First-principles data

[DFT (r2SCAN)] AuCuIn2Te4 (space group Fmm2): lattice parameter a = 8.972 angstrom, lattice constant b = 8.978 angstrom, c = 12.62 angstrom, density = 6.536 g/cm³, mean distance to the closest neighbouring atom = 2.661 angstrom, mean interatomic distance between copper and its 4 nearest neighbouring atoms = 2.577 angstrom
[DFT (r2SCAN)] Ta10ZrV (space group C2/m): lattice parameter a = 9.352 angstrom, lattice constant b = 6.619 angstrom, c = 7.379 angstrom, density = 14.99 g/cm³, mean distance to the closest neighbouring atom = 2.833 angstrom, lattice angle β of the conventional cell = 108.8 °
[DFT-PBEsol] Ce2Ir3PdSi4 (space group P-4m2): lattice parameter a = 4.137 angstrom, c = 9.839 angstrom, density = 10.61 g/cm³, mean distance to the closest neighbouring atom = 2.548 angstrom, minimum first-shell distance around Si = 2.372 angstrom, maximum distance from Si to its first-shell neighbors = 2.448 angstrom
[DFT (r2SCAN)] Ca3 Mn1 Ni1 O6 (space group R-3c) (remark: not the ground state): lattice parameter a = 9.102 angstrom, c = 10.49 angstrom [experimental value: a = 9.096, c = 10.567 Å (K4CdCl6 type)]
[DFT (r2SCAN)] C1 Ga1 La1 Sc1 Y1 (space group Pmmm), (001) biaxial strain, ε = +0.8%: lattice parameter a = 4.572 angstrom, lattice constant b = 5.043 angstrom, c = 15.06 angstrom, density = 5.086 g/cm³, mean distance to the closest neighbouring atom = 2.589 angstrom, minimum first-shell distance around Sc = 2.286 angstrom
[DFT (r2SCAN)] CdZn4Se4Te (space group C2): lattice parameter a = 5.830 angstrom, lattice constant b = 29.34 angstrom, c = 4.115 angstrom, density = 5.437 g/cm³, mean distance to the closest neighbouring atom = 2.502 angstrom, mean interatomic distance between selenium and its 4 nearest neighbouring atoms = 2.495 angstrom
[DFT (r2SCAN)] Al5 Nb1 Ti1 W1 (space group P4/mmm), Zn_{Al} (next to 6 Al, 2 Nb, 2 Ti and 2 W), 1 out of 20: lattice parameter a = 3.911 angstrom, c = 8.238 angstrom, mean distance between the dopant and its 12 nearest neighbours = 2.806 angstrom, relative variation of the volume per atom = -0.275 %
[DFT (r2SCAN)] MgSnBi2 (space group I-42d), at 3 GPa: lattice parameter a = 6.562 angstrom, c = 12.99 angstrom, density = 6.662 g/cm³, mean distance to the closest neighbouring atom = 2.816 angstrom, minimum first-shell distance around Mg = 2.801 angstrom, maximum distance from Mg to its first-shell neighbors = 2.801 angstrom